Calculated properties

compound	symmetry	system	functional	remark	result
MoCu2Se4	P-42m	Br replacing Se	DD-RSH-CAM	further charges may be stable	transition level above valence band (+1/0) 0.74 eV; transition level below conduction band (+1/0) 0.88 eV; transition level above valence band (0/-1) 1.57 eV; transition level below conduction band (0/-1) 0.04 eV
Fe2KRbP2	P4mm	-	HSE06 hybrid DFT	-	calculated band gap 0.0 eV
NiZr3Sb7	Pnma	-	r2SCAN meta-GGA	-	electrons per atom (filled shells, Zr 4d) 3.2; band centre from the Fermi level (filled shells, Zr 4d) -2.29 eV; electrons per atom (filled shells, Ni 3d) 8.9; band centre from the Fermi level (filled shells, Ni 3d) -2.20 eV; electrons per atom (filled shells, Sb 5s) 1.6; band centre from the Fermi level (filled shells, Sb 5s) -9.54 eV
Ga0.4375In0.5625As/In0.75Ga0.25As0.5P0.5 interface on a (001) InP substrate	-	-	HSE06+SOC	-	electron barrier from the first layer into the second 0.149 eV; hole barrier from the first layer into the second 0.211 eV; calculated first layer's gap 0.601 eV; calculated second layer's gap 0.960 eV